Calculated properties

Compound & Symmetry & Theory & Remark & Result \\
\hline
HfSiSn2O8 & Immm & SevenNet-0 (machine-learned potential) & - & cell volume V 275.1 Å³; number of formula units Z 2; volume per atom 11.46 Å³ \\
ordered In0.5Ga1.5Te5 & Cm & r2SCAN+D3(BJ) & - & conventional cell volume (28 atoms) 931.8 Å³; volume per atom 33.28 Å³ \\
Ra2YPuO6 & Fm-3m & DFT (r2SCAN) & - & volume of the conventional unit cell 674.8 Å³; number of formula units Z 4 \\
BaNiIrAs2 & F222 & PET-OMat-S (machine-learned potential) & - & cell volume (Z = 4) 425.0 Å³ \\
B12AsP & R3m & PBEsol+D3(BJ) & - & volume of the unit cell (hexagonal axes, Z = 3) 368.1 Å³ \\
TlTaCl6 & P-1 & r2SCAN+rVV10 & - & unit cell volume 650.6 Å³; number of formula units Z 3; volume per atom 27.11 Å³ \\
InGaSe3 & P63/mmc & SevenNet-0 (machine-learned potential) & - & unit cell volume (Z = 2) 258.1 Å³ \\
La2GeI2 & R-3m & r2SCAN+rVV10 & - & unit-cell volume (hexagonal axes, Z = 3) 562.2 Å³; volume per atom 37.48 Å³ \\
RhPt3 & Pm-3m & PET-OMat-S (machine-learned potential) & - & conventional cell volume 60.85 Å³; number of formula units Z 1 \\
LuIrSi3 & I4mm & DFT (r2SCAN) & - & unit-cell volume 166.1 Å³; number of formula units Z 2 \\
Ta3P5 & Cmcm & DFT-PBEsol & doubtful: this method may have relaxed the cell to another structure than the given one & conventional cell volume 547.9 Å³; number of atoms in the cell 32 \\
Mg2ZnBN3 & P63/mmc & DFT (LDA) & - & volume of the unit cell (14 atoms) 165.0 Å³; volume per atom 11.79 Å³ \\
Cu2RhTe4 & Imma & DFT (r2SCAN) & - & cell volume V 670.9 Å³; number of formula units Z 4 \\
Fe3RuAl12 & Amm2 & DFT-PBEsol & - & conventional cell volume 502.8 Å³; number of atoms in the cell 32 \\
IrCo2Al & P4/mmm & SevenNet-0 (machine-learned potential) & doubtful: it relaxed to a cell whose proportions differ from the given one's by over 8% & unit cell volume (Z = 1) 49.13 Å³; volume per atom 12.28 Å³ \\
YSc2In3TeS5 & Cm & MACE-MPA-0 (machine-learned potential) & - & cell volume (24 atoms) 645.0 Å³ \\
Ti2Br3Cl3 & Pm & r2SCAN+U+rVV10 & - & unit cell volume (8 atoms) 215.2 Å³; volume per atom 26.90 Å³ \\
MgGe2O5 & P-1 & DFT-PBEsol & - & cell volume (16 atoms) 162.7 Å³ \\
sodium phosphate monobasic & P21/c & DFT (r2SCAN) & - & cell volume (Z = 8) 664.3 Å³; volume per atom 10.38 Å³ \\
Cu2Zn3 & P-3m1 & PET-OMAD-S (machine-learned potential) & - & cell volume V (Z = 1) 70.05 Å³ \\
InGa3Al4As8 & R3m & MACE-MPA-0+D3(BJ) (machine-learned potential) & - & unit-cell volume (hexagonal axes) 1124 Å³; number of formula units Z 3; volume per atom 23.43 Å³ \\
Pb2IBr2Cl & Pmc21 & optB88-vdW & - & cell volume V 378.7 Å³; number of formula units Z 2; volume per atom 31.56 Å³ \\
ordered Sn0.25Si0.75 & P3m1 & DFT-PBE & - & unit cell volume 96.13 Å³; number of atoms in the cell 4 \\
zinc telluride & F-43m & rev-vdW-DF2 & - & unit cell volume 231.1 Å³; number of atoms in the cell 8; volume per atom 28.89 Å³ \\
PtCo2Ni & P4/mmm & DFT-PBE & - & unit cell volume (4 atoms) 48.88 Å³ \\
C2H5N3OS & P21/c & r2SCAN+rVV10 & - & unit cell volume 485.8 Å³; number of atoms in the cell 48 \\
Bi2OTe2 & P4/nmm & HSE06+D3 & - & unit cell volume (Z = 2) 265.9 Å³ \\
SrReO4 & Cmcm & DFT (r2SCAN) & - & unit cell volume (Z = 4) 328.3 Å³ \\
K4NiBr6 & R-3c & r2SCAN+U+rVV10 & - & cell volume V (hexagonal axes) 2033 Å³; number of formula units Z 6 \\
Mg2ZnWN4 & Pmn21 & DFT-PBEsol & - & volume of the unit cell (16 atoms) 201.3 Å³; volume per atom 12.58 Å³ \\
Mo4O11 & P1 & r2SCAN+U & - & unit cell volume (30 atoms) 465.9 Å³ \\
bismuth orthoarsenate & P21/m & r2SCAN+rVV10 & - & volume of the conventional unit cell 173.3 Å³; number of formula units Z 2 \\